1. NaSnBr3 [P31c]: r2SCAN, of the electrons alone, at long wavelengths birefringence 0.042, n 2.113
2. SnS2 [R-3m]: r2SCAN, of the electrons alone, at long wavelengths birefringence 0.465, n 2.588; vs expt.: SnS2 (CdI2 type, P-3m1): size of the birefringence = 0.69 (single crystal, at 690 nm); SnS2 (P-3m1): refractive index = 2.16 (at 589 nm, least principal value)
3. ScIn2P3S12 [I-4]: r2SCAN, of the electrons alone, at long wavelengths birefringence 0.010, n 2.321
4. NaB3O5 [I-42d]: r2SCAN, of the electrons alone, at long wavelengths birefringence 0.076, n 1.426; vs expt.: NaB3O5 (phase not stated): refractive index = 1.53 (at 589 nm, middle principal value)
5. RbSe [P-62m]: r2SCAN, of the electrons alone birefringence 0.283, n 1.814
6. K3Na(SO4)2 [P-3m1]: r2SCAN, of the electrons alone, at long wavelengths birefringence 0.021, n 1.512; vs expt.: size of the birefringence = 0.006 (glaserite), refractive index = 1.4993 (glaserite, single crystal, at 589 nm, along c)
7. hexagonal InGaO3: r2SCAN, of the electrons alone birefringence 0.016, n 2.018
8. IrI2Cl [P-1]: r2SCAN, of the electrons alone birefringence 0.471, n 2.514